1. Co5WTa2B2 (No. 12): a learned potential, on a structure that the potential relaxed and DFT didn't MLIP-relaxed volume (no DFT relaxation) 11.21 Å³/atom, energy of formation ΔE_f from a machine-learned interatomic potential at the geometry optimized with that potential rather than DFT -0.274 eV per atom, ML-potential decomposition energy (negative if stable, structure relaxed by the potential and not by DFT) 101 meV per atom
2. Mn2Lu (No. 63): r²SCAN+SOC magnetocrystalline anisotropy K 1.59 MJ/m³, magneto-crystalline anisotropy energy E_MCA 0.27 meV per magnetic atom
3. MoTl2LiF6 (No. 225): r²SCAN+U E_above_hull 0.0 meV per atom, theoretical density 7.11 g/cm3, formation enthalpy with spin-orbit coupling -2.532 eV per atom
4. InFe3 (No. 221): PBEsol+DMFT at 600 K with a fixed double counting magnetic-ion contribution to the states at the poorer edge of the DMFT gap (0 if there is no gap or a wide band sets it) 0.00 %, average long-lived magnetic moment of the Fe atoms from DMFT 2.08 μB
5. Ga2TeSe4 (No. 87): r²SCAN+rVV10 (remark: without LO-TO splitting) highest Γ-point phonon frequency 289 cm-1
6. In2C3N6(01-12) slab (No. 167), terminated by N over C: DFT-r2SCAN occupied surface-state energy relative to the VBM 0.10 eV, direction-averaged surface stress (tensile positive) 0.4 N/m
7. Sc2C (Pnnm): DFT-r2SCAN mean Bader atomic volume of scandium 15.1 Å3, mean Bader atomic volume of carbon 20.8 Å3
8. La3CuO6 (P2/m), (012) surface, ending in O over O and LaO, from the bulk band edges: DFT-HSE06 surface IP 6.51 eV